DFT results

hexagonal diamond Si was studied in LDA, where its cell volume V equals 78.21 Å³ and its number of atoms in the cell equals 4.
Sc₄AgCu₂Zn in R3̄m, no. 166 was studied in r2SCAN, where its cell volume (hexagonal axes) equals 434.6 Å³ and its number of atoms in the cell equals 24.
Cu in R3̄m, no. 166 was studied in PBEsol, where its unit cell volume (hexagonal axes, 9 atoms) equals 102.2 Å³.
Fe₈RuSe₁₅ in R3, no. 146 was studied in r2SCAN, where its cell volume (hexagonal axes, 72 atoms) equals 1154 Å³.
Within r2SCAN+D3(BJ), SbGaTe₃ in P2₁/m, no. 11 is found to have a cell volume of 332.4 Å³, a number of formula units Z of 2 and a volume per atom of 33.24 Å³.
BiNiO₂S in Pmm2, no. 25 was studied in rev-vdW-DF2, where its cell volume V (5 atoms) equals 68.66 Å³.
Li₄SnSb₃ in P4/mmm, no. 123 was studied in r2SCAN+rVV10, where its unit cell volume equals 169.4 Å³, its number of formula units Z equals 1 and its volume per atom equals 21.18 Å³.
Within PET-MAD-S 1.6 (machine-learned potential), Ti₃Hf in P6₃/mmc, no. 194 is found to have a unit cell volume (8 atoms) of 150.6 Å³.
cubic K₃Bi was studied in LDA, where its unit cell volume equals 575.7 Å³, its number of formula units Z equals 4 and its volume per atom equals 35.98 Å³.
SbBN₂ in Pmmn, no. 59 was studied in PBE, where its unit cell volume equals 97.29 Å³, its number of formula units Z equals 2 and its volume per atom equals 12.16 Å³.
Within r2SCAN, cubic double perovskite Cs₂AgInBr₆ is found to have a unit cell volume of 1355 Å³ and a number of atoms in the cell of 40.
Within rMS-RPBEl, Ag₄SnSb in P4/mmm, no. 123 is found to have a unit cell volume of 120.1 Å³ and a number of atoms in the cell of 6.
Within r2SCAN, Hg₂Zn₃S₄Te in Cm, no. 8 is found to have a unit cell volume (20 atoms) of 477.8 Å³.
Within LDA, HgZn₅Se₆ in Pm, no. 6 is found to have a unit cell volume of 273.3 Å³, a number of formula units Z of 1 and a volume per atom of 22.77 Å³.
KLi₄Br₅ in Cc, no. 9 was studied in r2SCAN, where its volume of the unit cell equals 1136 Å³ and its number of formula units Z equals 4.
Within r2SCAN, Nb₂NiS₄ in P1̄, no. 2 is found to have a unit cell volume (Z = 1) of 115.5 Å³ and a volume per atom of 16.50 Å³.
Within r2SCAN+D3(BJ), HOF in P2₁2₁2₁, no. 19 (remark: doubtful: two programs disagree under rVV10) is found to have a unit cell volume (12 atoms) of 109.4 Å³ and a volume per atom of 9.117 Å³.
Within r2SCAN, Y₁₂Co₆Te in Im3̄, no. 204 is found to have a unit cell volume (Z = 2) of 927.6 Å³ and a volume per atom of 24.41 Å³.
C₁₅H₁₈N₄ in P1̄, no. 2 was studied in r2SCAN+rVV10, where its volume of the unit cell equals 637.1 Å³ and its number of formula units Z equals 2.
Ba₂ZrHfO₆ in P4/mmm, no. 123 was studied in PBE, where its unit cell volume equals 150.1 Å³ and its number of formula units Z equals 1.
Ba₃GaN₃ in C2/m, no. 12 was studied in r2SCAN, where its unit cell volume equals 555.8 Å³ and its number of atoms in the cell equals 28.
Within r2SCAN, Ta15SnGeC14 in P21/m is found to have a cell volume (Z = 2) of 745.9 Å³.
Within MACE-MPA-0 (machine-learned potential), HfSn₃O₈ in P2, no. 3 is found to have a unit cell volume of 148.2 Å³, a number of formula units Z of 1 and a volume per atom of 12.35 Å³.
SrAcAl in P63/mmc was studied in r2SCAN, where its unit cell volume (Z = 2) equals 212.8 Å³.
ZrTiS₄ in Cmmm, no. 65 was studied in MACE-MPA-0 (machine-learned potential), where its volume of the unit cell equals 256.5 Å³ and its number of formula units Z equals 2.
rhombohedral LiNbO₃ in R3c, no. 161 was studied in PBEsol, where its unit cell volume (hexagonal axes, 30 atoms) equals 315.3 Å³.
Within r2SCAN+D3(BJ), CuC₂N₃ in Cmcm, no. 63 is found to have a unit cell volume of 308.0 Å³, a number of atoms in the cell of 24 and a volume per atom of 12.84 Å³.
Within r2SCAN+rVV10, Ba₂AlTaO₆ in Fm3̄m, no. 225 is found to have a volume of the unit cell (Z = 4) of 502.4 Å³.
Within vdW-DF-cx, WReSeTe₃ in P3m1, no. 156 is found to have a conventional cell volume of 281.5 Å³ and a number of formula units Z of 2.
Within r2SCAN, BaZrO₃ in Imma, no. 74 is found to have a cell volume V of 297.4 Å³ and a number of atoms in the cell of 20.
Within optB86b-vdW, NbW₂MoS₈ in P3m1, no. 156 is found to have a unit-cell volume (Z = 1) of 219.2 Å³ and a volume per atom of 18.27 Å³.
Within PET-OMat-S (machine-learned potential), CsAgMgTe₂ in I4̄m2, no. 119 is found to have a unit cell volume of 347.4 Å³ and a number of atoms in the cell of 10.